r2SCAN meta-GGA gives Ca2Pd4GaAs3 in P-4m2 a quadrupole coupling size (Ga) of 25.9 MHz and a highest NQR line (Ga) of 12.9 MHz.